Simulation summary

Compound & Space group & Functional & Remark & Result \\
\hline
scandium nickel silicide (Sc3Ni11Si4) & P6_3/mmc, no. 194 & r2SCAN & - & elastic stiffness C11 279 GPa; elastic stiffness C12 133 GPa; elastic stiffness C13 116 GPa; elastic stiffness C33 310 GPa; elastic stiffness C44 73.6 GPa \\
rhodium germanide (Rh5Ge3) & Pbam, no. 55 & r2SCAN & - & elastic stiffness C11 233 GPa; elastic stiffness C12 130 GPa; elastic stiffness C13 179 GPa; elastic stiffness C22 202 GPa; elastic stiffness C23 177 GPa; elastic stiffness C33 333 GPa \\
silver vanadium sulfide (AgV4S8) & Pm, no. 6 & r2SCAN+rVV10 & - & elastic stiffness C11 163 GPa; elastic stiffness C12 40.4 GPa; elastic stiffness C13 15.2 GPa; elastic stiffness C22 173 GPa; elastic stiffness C23 16.1 GPa; elastic stiffness C33 69.0 GPa \\
ordered Ba0.75Ca0.25Ag & P4/mmm, no. 123 & r2SCAN & - & elastic stiffness C11 42.8 GPa; elastic stiffness C12 19.7 GPa; elastic stiffness C13 19.0 GPa; elastic stiffness C33 50.4 GPa; elastic stiffness C44 11.8 GPa; elastic stiffness C66 15.9 GPa \\
titanium copper silicide (TiCu2Si2) & I4/mmm, no. 139 & r2SCAN & - & elastic stiffness C11 194 GPa; elastic stiffness C12 121 GPa; elastic stiffness C13 119 GPa; elastic stiffness C33 268 GPa; elastic stiffness C44 63.4 GPa; elastic stiffness C66 72.9 GPa \\
As2Si2TiV & P4mm, no. 99 & r2SCAN & - & elastic stiffness C11 282 GPa; elastic stiffness C12 95.0 GPa; elastic stiffness C13 63.7 GPa; elastic stiffness C33 307 GPa; elastic stiffness C44 99.8 GPa; elastic stiffness C66 150 GPa \\
Mg-Ag compound Mg4Ag3 & R-3, no. 148 & r2SCAN & - & elastic stiffness C11 124 GPa; elastic stiffness C12 43.3 GPa; elastic stiffness C13 28.0 GPa; elastic stiffness C33 135 GPa; elastic stiffness C44 26.8 GPa; elastic stiffness C14 -10.7 GPa \\
Mg-Pt-Au compound Mg7Pt2Au2 & Imm2, no. 44 & r2SCAN & - & elastic stiffness C11 122 GPa; elastic stiffness C12 75.6 GPa; elastic stiffness C13 68.0 GPa; elastic stiffness C22 109 GPa; elastic stiffness C23 55.5 GPa; elastic stiffness C33 85.5 GPa \\
B4O11Sc2Sr2 & P-1, no. 2 & r2SCAN & - & elastic stiffness C11 272 GPa; elastic stiffness C12 78.9 GPa; elastic stiffness C13 90.9 GPa; elastic stiffness C22 226 GPa; elastic stiffness C23 74.4 GPa; elastic stiffness C33 146 GPa \\
KTlCl4 & I41/a & r2SCAN+rVV10 & - & elastic stiffness C16 -3.3 GPa \\
Hf-Zr-Rh compound HfZr2Rh & Cmcm, no. 63 & r2SCAN & - & elastic stiffness C44 37.0 GPa; elastic stiffness C55 52.7 GPa; elastic stiffness C66 44.5 GPa \\
KTi(SO4)2·H2O & P2_1/m, no. 11 & r2SCAN+U & - & elastic stiffness C44 21.5 GPa; elastic stiffness C55 20.5 GPa; elastic stiffness C66 24.9 GPa; elastic stiffness C15 -2.7 GPa; elastic stiffness C25 6.9 GPa; elastic stiffness C35 3.5 GPa \\
Ca-La-Au compound CaLaAu3 & Cmcm, no. 63 & r2SCAN & - & elastic stiffness C44 13.7 GPa; elastic stiffness C55 27.6 GPa; elastic stiffness C66 8.9 GPa \\
C11H8Cl2N2OZn & C2/c, no. 15 & r2SCAN+rVV10 & - & elastic stiffness C44 10.3 GPa; elastic stiffness C55 9.6 GPa; elastic stiffness C66 5.0 GPa; elastic stiffness C15 1.5 GPa; elastic stiffness C25 -1.4 GPa; elastic stiffness C35 5.8 GPa \\
Sc-Hf-Zr compound ScHf4Zr3 & Pmm2, no. 25 & r2SCAN & - & elastic stiffness C11 222 GPa; elastic stiffness C12 47.6 GPa; elastic stiffness C13 39.4 GPa; elastic stiffness C22 162 GPa; elastic stiffness C23 81.1 GPa; elastic stiffness C33 164 GPa \\
SSe2SiTl2 & C2/m, no. 12 & r2SCAN+rVV10 & elastically unstable & elastic stiffness C11 44.1 GPa; elastic stiffness C12 4.2 GPa; elastic stiffness C13 18.4 GPa; elastic stiffness C22 55.2 GPa; elastic stiffness C23 8.6 GPa; elastic stiffness C33 52.3 GPa \\
yttrium cobalt bromide (Y6CoBr10) & P-1, no. 2 & r2SCAN+rVV10 & - & elastic stiffness C11 54.1 GPa; elastic stiffness C12 10.7 GPa; elastic stiffness C13 9.5 GPa; elastic stiffness C22 53.6 GPa; elastic stiffness C23 12.9 GPa; elastic stiffness C33 46.5 GPa \\
strontium lanthanum antimonide (SrLa4Sb5) & Immm, no. 71 & r2SCAN+rVV10 & - & elastic stiffness C11 80.5 GPa; elastic stiffness C12 18.2 GPa; elastic stiffness C13 56.1 GPa; elastic stiffness C22 121 GPa; elastic stiffness C23 17.7 GPa; elastic stiffness C33 79.7 GPa \\
RuIr6Ga & P4/mmm & r2SCAN & - & elastic stiffness C11 536 GPa; elastic stiffness C12 236 GPa; elastic stiffness C13 233 GPa; elastic stiffness C33 511 GPa; elastic stiffness C44 188 GPa; elastic stiffness C66 233 GPa \\
Cu2Ge3O8 & C2/m, no. 12 & r2SCAN & - & elastic stiffness C11 221 GPa; elastic stiffness C12 78.7 GPa; elastic stiffness C13 96.2 GPa; elastic stiffness C22 412 GPa; elastic stiffness C23 124 GPa; elastic stiffness C33 299 GPa \\
CsNpO8S2 & P2_1/c, no. 14 & r2SCAN & - & elastic stiffness C44 16.6 GPa; elastic stiffness C55 22.4 GPa; elastic stiffness C66 16.9 GPa; elastic stiffness C15 5.4 GPa; elastic stiffness C25 -0.4 GPa; elastic stiffness C35 0.6 GPa \\
La8Rh3Ir2 & C2/m & r2SCAN & - & elastic stiffness C46 -0.3 GPa \\
La-Sc-Mg compound La4ScMg5 & P4/mmm, no. 123 & r2SCAN & - & elastic stiffness C11 47.2 GPa; elastic stiffness C12 32.8 GPa; elastic stiffness C13 29.8 GPa; elastic stiffness C33 47.3 GPa; elastic stiffness C44 35.3 GPa; elastic stiffness C66 42.6 GPa \\
aluminum niobium oxide (AlNbO4) & C2/m, no. 12 & r2SCAN & - & elastic stiffness C11 304 GPa; elastic stiffness C12 136 GPa; elastic stiffness C13 133 GPa; elastic stiffness C22 327 GPa; elastic stiffness C23 120 GPa; elastic stiffness C33 327 GPa \\